{"formula": "crystal of BAs with beryllium doping of 10^18.5 per cm³, thermally annealed at 575 °C following 900 °C growth at anion share 0.25 under hydrogen at 10^−3 bar", "xc": "Our DFT code (r2SCAN)", "remark": "in holes, at the solubility limit", "log10 of the maximum achievable doping in cm⁻³": 19.52}
{"formula": "sample of GaAs grown at 900 °C (anion share 0.77) with 10^20.3 Be and 10^18.2 Te dopant atoms per cubic centimeter", "xc": "VASP (PBEsol)", "remark": "in holes, at the solubility limit", "log10 of the maximum achievable doping in cm⁻³": 20.84}
{"formula": "WS₂ containing 10^19.5 Nb atoms/cm³, grown at 700 °C and anion richness 0.7 (0 = anion-poor, 1 = anion-rich)", "xc": "VASP (PBEsol)", "remark": "in holes, at the solubility limit", "log10 of the maximum achievable doping in cm⁻³": 20.61}
{"formula": "sample of GaSe grown at 800 °C (anion share 1) with 10^17.55 Cd and 10^20.5 Te dopant atoms per cubic centimeter", "xc": "VASP (PBEsol)", "remark": "in holes, at the solubility limit", "log10 of the maximum achievable doping in cm⁻³": 17.94}
{"formula": "sample of CdTe grown at 400 °C (anion share 0.2) with 10^17.3 As and 10^16.8 Cl dopant atoms per cubic centimeter", "xc": "HSE (33% exact exchange) defect energies in mass action", "remark": "in holes, at the solubility limit", "log10 of the maximum achievable doping in cm⁻³": 16.78}
{"formula": "SnSe–SnS alloy (30% SnS) doped with Na to 10^19.83 cm⁻³ and grown at 700 °C at anion share 1", "xc": "VASP (PBEsol with hybrid band edges)", "remark": "in holes, at the solubility limit", "log10 of the maximum achievable doping in cm⁻³": 20.47}
{"formula": "BP containing 10^18.45 Be atoms/cm³, grown at 1100 °C and anion richness 1 (0 = anion-poor, 1 = anion-rich)", "xc": "Our DFT code (r2SCAN)", "remark": "in holes, at the solubility limit", "log10 of the maximum achievable doping in cm⁻³": 18.01}
{"formula": "GaSb containing 10^19 Cd atoms/cm³, grown at 525 °C and anion richness 0.45 (0 = anion-poor, 1 = anion-rich)", "xc": "VASP (PBEsol with hybrid band edges)", "remark": "in holes, at the solubility limit", "log10 of the maximum achievable doping in cm⁻³": 19.45}
{"formula": "SnS containing 10^18.3 Na atoms/cm³, grown at 350 °C and anion richness 1 (0 = anion-poor, 1 = anion-rich)", "xc": "VASP (PBEsol with hybrid band edges)", "remark": "in holes, at the solubility limit", "log10 of the maximum achievable doping in cm⁻³": 19.86}
{"formula": "GaAs, doped with 10^18.3 cm⁻³ Zn, grown at 950 °C with anion share 0.6 and 10^−1 bar of hydrogen, annealed at 475 °C", "xc": "VASP (PBEsol with hybrid band edges)", "remark": "in holes, at the solubility limit", "log10 of the maximum achievable doping in cm⁻³": 20.20}
{"formula": "crystal of ZnTe with arsenic doping of 10^18.06 per cm³, thermally annealed at 500 °C following 1000 °C growth at anion share 0.48 under hydrogen at 10^−1 bar", "xc": "HSE (33% exact exchange) defect energies in mass action", "remark": "in holes, at the solubility limit", "log10 of the maximum achievable doping in cm⁻³": 19.43}
{"formula": "CuAlO2 with 50% CuGaO2, doped with 10^20.14 cm⁻³ Mg, grown at 900 °C with anion share 0.7 and copper share 1 and 10^−2 bar of hydrogen, annealed at 600 °C", "xc": "Our DFT code (r2SCAN)", "remark": "hydrogen from H2 or its compound with the anion, whichever gives it the lower chemical potential; in holes, at the solubility limit", "log10 of the maximum achievable doping in cm⁻³": 20.99}
{"formula": "diamond (C), doped with 10^19.4 cm⁻³ B, grown at 1700 °C with 10^−3 bar of hydrogen, annealed at 575 °C", "xc": "HSE (25% exact exchange, 33% in cubic BN) defect energies in mass action", "remark": "hydrogen from H2 or its compound with the anion, whichever gives it the lower chemical potential; in holes, at the solubility limit", "log10 of the maximum achievable doping in cm⁻³": 18.43}
{"formula": "B-doped Si (10^19.45 cm⁻³) grown at 1200 °C", "xc": "HSE (25% exact exchange in Si, 33% in Ge) defect energies with mass action", "remark": "in holes, at the solubility limit", "log10 of the maximum achievable doping in cm⁻³": 19.68}
{"formula": "GaS with 25% GaSe, doped with 10^17.3 cm⁻³ Cd and 10^19.5 cm⁻³ Te, grown at 900 °C with anion share 0.85 and 10^0 bar of hydrogen", "xc": "VASP (PBEsol with hybrid band edges)", "remark": "hydrogen from H2 or its compound with the anion, whichever gives it the lower chemical potential; in holes, at the solubility limit", "log10 of the maximum achievable doping in cm⁻³": 11.15}
{"formula": "Si, doped with 10^17.3 cm⁻³ Zn and 10^16 cm⁻³ P, grown at 1200 °C with 10^−4 bar of hydrogen, annealed at 600 °C", "xc": "Our DFT code (r2SCAN)", "remark": "in holes, at the solubility limit", "log10 of the maximum achievable doping in cm⁻³": 17.35}